Calculated properties

compound; symmetry; case; functional; remark; result
RbLiPuO₃; P2₁/m, monoclinic; -; r2SCAN; -; magnetization 0.46 T
Si₂₃.₈Y₁₅.₂O₄₂.₁N₁₈.₉ glass; -; -; r2SCAN+rVV10; a learned potential made the glass; "mean Z*_N -2.41 e; mean Z*_O -2.04 e; mean Z*_Si 3.17 e; mean Z*_Y 3.67 e"
Rb₃ScO₃; C2/m, monoclinic; -; r2SCAN; -; "electron density-of-states effective mass 0.51 mₑ; electron effective density of states (Nc) at room temperature 9e+18 per cm³; energy separation to the next conduction band 1.66 eV; effective hole mass 9.8 mₑ; hole density-of-states effective mass 6.9 mₑ; effective DOS N_v (T = 300 K) 4.5e+20 per cm³"
ordered Cd₀.₅Hg₀.₅Se₀.₅Te₀.₅; I2₁2₁2₁, orthorhombic; -; PBEsol; -; "lowest optical phonon frequency at Γ (imaginary shown as negative) 21.73 1/cm; mean phonon thermal conductivity κ_ph at a temperature of 300 K 0.865 W/m-K; directionally averaged lattice thermal conductivity at room temperature without isotope scattering 0.867 W/m-K"
Ag₂CdSnS₄; Pm, monoclinic; positive charge carriers (holes); r2SCAN + SOC; The undoped crystal's own electrons and holes change the coefficient by 10 μV/K or more up to 10²⁰ per cm³ at 300 K, up to 10²⁰ at 600 K and up to 10²⁰ at 900 K, and the second set's often at heavier doping and lower temperature too. Those values, of which some even have their sign reversed, hang on the gap, and on giving electrons and holes the same relaxation time. r2SCAN can close a real gap. HSE06 gives these bands a gap of 0.41 eV; "peak relaxation-time-normalized power factor at room temperature 5.0 ×10¹⁰ W/(m K² s); peak relaxation-time-normalized power factor at 600 K 15 ×10¹⁰ W/(m K² s); peak relaxation-time-normalized power factor at 900 K 26 ×10¹⁰ W/(m K² s)"
TbFe₂Al; P3̄m1, trigonal; (101̄0) slab; r2SCAN; -; work function 3.33 eV
BaSiN₂; Pnma, orthorhombic; -; r2SCAN; -; "b-axis hole effective mass 0.40 mₑ; hole effective mass along c 0.97 mₑ; a-axis hole effective mass 1.9 mₑ"
BaAg₂BSe₄; I4̄2m, tetragonal; -; r2SCAN; -; "CIE L* 45; CIELAB a* -2; CIELAB b* (+ yellow, − blue) -14; CIELAB chroma 14"
Ag₆IrCl₁₂; R3̄, rhombohedral; -; r2SCAN+rVV10; -; quadrupole asymmetry parameter for silver 0.69
AgCuHgSiSe₄; I4̄, tetragonal; -; r2SCAN; -; elastic constant C16 -0.6 GPa
TaMo₂; P3̄m1, trigonal; -; r2SCAN; -; density of electronic states at ε_F 0.47 per eV per atom
Ag₃Sn₂Si₃P₆; I4̄3m, cubic; -; r2SCAN; -; E_form -0.17 eV atom⁻¹
ordered LaPdSi₁.₅Ge₀.₅; Amm2, orthorhombic; -; PET-OMat-S (machine-learned potential); -; cell volume per atom 20.2 Å³ per atom
M-YTaO4; C2/c; O vacancy, site 8f at 0.24 0.47 0.21, in the growth that favours it most; r2SCAN with HSE06 band edges; -; formation energy for E_F in the middle of the band gap 0.13 eV
Sc2Zn2Sn; Cmmm; -; PBEsol; -; cell volume per atom 18.6 Å³ per atom
Y8P4Se3; C2/m; neutral Y vacancy (next to 3 P and 2 Se), 30-atom cell; PBEsol; -; density of electronic states g(E) within roughly 0.4 eV on either side of the Fermi level 0.388 states/eV per atom
Ca₂CoNi₃; C2/m, monoclinic; +3.6% uniaxial strain along [010]; PBEsol+DMFT; -; "maximum dynamically screened moment of a d shell in the paramagnetic state 0.707 μ_B; maximum instantaneous local moment of a d shell 1.473 μ_B; quasiparticle mass renormalisation 1.965"
SrGaTaO5; C2/c; Li on Sr's site, in the growth that favours it most; r2SCAN with HSE06 band edges; -; formation energy for E_F in the middle of the band gap 1.26 eV
RbSb₂; C2/m, monoclinic; Se_{Sb}, site 4i at 0.43 0 0.18, in the growth that favours it most; r2SCAN+rVV10 with HSE06 band edges; -; "defect formation energy ΔH_D,q (q = +1, E_F = E_V) 0.86 eV; defect formation energy ΔH_D,q (q = 0, E_F = E_V) 1.08 eV; defect formation energy ΔH_D,q (q = -1, E_F = E_V) 1.45 eV"
La₄PtPTe₂; P2/m, monoclinic; -; r2SCAN+rVV10; -; elastic constant C46 9.6 GPa
HfNi₂Si₂; I4/mmm, tetragonal; -; PBEsol+DMFT; -; "maximum dynamically screened moment of a d shell in the paramagnetic state 0.053 μ_B; maximum instantaneous local moment of a d shell 0.963 μ_B; quasiparticle mass renormalisation 1.135"
NiB4O7; Cmcm; (010) surface, ending in O over 2 B (out of B2O4), Ni, 4 O (out of B2O4) and 2 O; r2SCAN+U; -; calculated surface gap 1.69 eV
AgMg₄(AsO₄)₃; I4̄2d, tetragonal; -; r2SCAN shifted to the HSE06 gap; -; "refractive index perpendicular to the c axis at 589 nm 1.79; n (E ∥ c, λ = 589 nm) 1.75"
C₁₆H₁₂N₂S₄; P1̄, triclinic; -; r2SCAN+rVV10; -; "energy above the convex hull 192 meV per atom; cohesion energy 5.07 eV atom⁻¹; volumetric mass density 1.57 g/cm3"